DFT (r2SCAN) predicts that MnRhPdGe (space group I-4m2) has a (ρλ)_max (worst transport axis) of 44.0 ×10⁻¹⁶ Ω m².
DFT (r2SCAN) predicts that Hf3RhZn2 (space group P4/mmm) has a (ρλ)_max (worst transport axis) of 29.1 ×10⁻¹⁶ Ω m².
DFT (r2SCAN) predicts that VMo2Cr3 (space group Cmmm) has a (ρλ)_max (worst transport axis) of 11.7 ×10⁻¹⁶ Ω m² and a degree of spin polarization of the current of -25 %.
r²SCAN+rVV10 predicts that Y6GeTe5 (space group C2/m) has a (ρλ)_max (worst transport axis) of 25.5 ×10⁻¹⁶ Ω m².
DFT (r2SCAN) predicts that Pd5B (space group Cm) has a (ρλ)_max (worst transport axis) of 17.0 ×10⁻¹⁶ Ω m².
DFT (r2SCAN) gives Ca3Mg2Pd4 (space group C2/m) a (ρλ)_max (worst transport axis) of 23.7 ×10⁻¹⁶ Ω m².
r²SCAN+U gives CoPtAsO6 (space group P-31c) a (ρλ)_max (worst transport axis) of 40.9 ×10⁻¹⁶ Ω m² and a degree of spin polarization of the current of -100 %.
DFT (r2SCAN) predicts that Sc3Cu2In (space group P4/mmm) has a (ρλ)_max (worst transport axis) of 13.6 ×10⁻¹⁶ Ω m².
DFT (r2SCAN) gives Au4Ga3Sb3 (space group P3m1) a (ρλ)_max (worst transport axis) of 18.4 ×10⁻¹⁶ Ω m².
DFT (r2SCAN) predicts that La13Mg2 (space group P-1) has a (ρλ)_max (worst transport axis) of 31.1 ×10⁻¹⁶ Ω m².
DFT (r2SCAN) gives Ti5NbNi4 (space group P4/mmm) a (ρλ)_max (worst transport axis) of 25.5 ×10⁻¹⁶ Ω m².
DFT (r2SCAN) predicts that NdNi2P2 (space group I4/mmm) has a (ρλ)_max (worst transport axis) of 16.3 ×10⁻¹⁶ Ω m².